| Formula | Space group | Method | Electronic DOS in a window of about ±0.2 eV centered on the Fermi energy [states/eV per atom] |
|---|---|---|---|
| YPd | Cmcm | hybrid DFT (HSE06) | 0.546 |